Formula & Symmetry & Method & Result \\
\hline
CuZr$_2$Hf & P4/mmm, No. 123 & PET-OMat-S (machine-learned potential) & unit cell volume 80.10 Å³; number of formula units Z 1 \\
Ta2Se3 & P21/m & PET-OMAD-S (machine-learned potential) & unit cell volume (10 atoms) 193.8 Å³; volume per atom 19.38 Å³ \\
MgSe2 & Pnnm & LDA & unit cell volume (6 atoms) 132.3 Å³ \\
Fe$_4$Ca$_7$Ge$_{13}$ & P4/m, No. 83 & PBE & unit cell volume (24 atoms) 473.8 Å³ \\
GeSi5P4 & C2/m & r2SCAN & unit cell volume (40 atoms) 893.6 Å³; volume per atom 22.34 Å³ \\
Hg$_2$Ag$_4$SeSI$_4$ & Cm, No. 8 & r2SCAN & unit cell volume (Z = 2) 778.1 Å³ \\
Pt$_3$Y$_7$ & P6$_3$mc, No. 186 & r2SCAN & unit cell volume 539.0 Å³; number of atoms in the cell 20; volume per atom 26.95 Å³ \\
SnCu$_5$ & F-43m, No. 216 & r2SCAN & unit cell volume (24 atoms) 321.0 Å³ \\
calcium dihydride & Fm-3m, No. 225 & r2SCAN+rVV10 & unit cell volume (12 atoms) 157.3 Å³ \\
VTiZr$_4$N$_6$ & Amm2, No. 38 & PET-OMat-S (machine-learned potential) & unit cell volume 267.9 Å³; number of formula units Z 2; volume per atom 11.16 Å³ \\
V$_3$HfSi$_4$ & Pm, No. 6 & PBEsol & unit cell volume (8 atoms) 111.9 Å³; volume per atom 13.99 Å³ \\
Sb$_8$Te$_9$ & R-3m, No. 166 & r2SCAN+D4 & unit cell volume (hexagonal axes) 1672 Å³; number of atoms in the cell 51 \\
SnHfO$_4$ & I4$_1$/a, No. 88 & optB86b-vdW & unit cell volume 272.0 Å³; number of formula units Z 4 \\
PdNi$_3$Sb$_3$ & R-3m, No. 166 & r2SCAN+rVV10 & unit cell volume (hexagonal axes) 707.3 Å³; number of atoms in the cell 42; volume per atom 16.84 Å³ \\
CdBaF$_2$Cl$_2$ & R-3m, No. 166 & SevenNet-l3i5 (machine-learned potential) & unit cell volume (hexagonal axes, Z = 3) 468.9 Å³ \\
triclinic Li4B4TeSSe6 & P1 & PBEsol & unit cell volume 281.1 Å³; number of formula units Z 1 \\